Computed values

compound, space group, theory, result, measured
IrVI6, P-31m, r²SCAN+U+rVV10 shifted to the HSE06 gap, ordinary refractive index at 589 nm 2.68; RI at 589 nm (along c) 2.53, -
Ba2LuBiO6, R-3, r²SCAN shifted to the HSE06 gap, ordinary refractive index at 589 nm 2.14; RI at 589 nm (along c) 2.13, -
C7H3BaNO4, C2/c, r²SCAN+rVV10 shifted to the HSE06 gap, index of refraction along b at a wavelength of 589 nm 1.70; principal refractive index at 589 nm (4° from a) 1.83; n(589 nm) nearly ⊥ ab 1.93, -
vanadium dioxide, P4/ncc, r²SCAN+U shifted to the HSE06 gap, ordinary refractive index at 589 nm 2.67; RI at 589 nm (along c) 2.26, "VO2 (P21/c): refractive index 2.76 (at 3400 nm), refractive index 2.51 (at 630 nm)"
Cs2MgNp2S6, C2/m, r²SCAN+rVV10 shifted to the HSE06 gap, refractive index n for 589 nm light polarised normal to (001) 2.10; principal refractive index at 589 nm (30° from a) 2.30; n(589 nm) at 30° from the b axis 2.35, -
Cs4Rb2Zn2O5, C2/m, r²SCAN shifted to the HSE06 gap, refractive index n for 589 nm light polarised at 41° to the c axis 1.81; index of refraction along b at a wavelength of 589 nm 1.89; principal refractive index at 589 nm (44° from a) 1.90, -
YAlSe3, Cm, r²SCAN+rVV10 shifted to the HSE06 gap, principal refractive index at 589 nm (18° from a) 2.49; index of refraction along b at a wavelength of 589 nm 2.61; refractive index n for 589 nm light polarised at 18° to the c axis 2.63, -
RbAgMoCl6, P312, r²SCAN+U+rVV10 shifted to the HSE06 gap, ordinary refractive index at 589 nm 1.91; RI at 589 nm (along c) 1.84, -
Pb2Ti3O8, C2/m, r²SCAN+rVV10 shifted to the HSE06 gap, principal refractive index at 589 nm (11° from a) 2.39; index of refraction along b at a wavelength of 589 nm 2.43; refractive index n for 589 nm light polarised at 30° to the c axis 2.47, -
C7H5ClO3, P2_1/c, r²SCAN+rVV10 shifted to the HSE06 gap, principal refractive index at 589 nm (19° from a) 1.62; refractive index n for 589 nm light polarised at 24° to the c axis 1.95; index of refraction along b at a wavelength of 589 nm 2.08, -
BOYS, R-3, r²SCAN shifted to the HSE06 gap, ordinary refractive index at 589 nm 1.72; RI at 589 nm (along c) 1.74, -
Rb3La3PuS8, R-3m, r²SCAN+rVV10 shifted to the HSE06 gap, ordinary refractive index at 589 nm 2.36; RI at 589 nm (along c) 2.06, -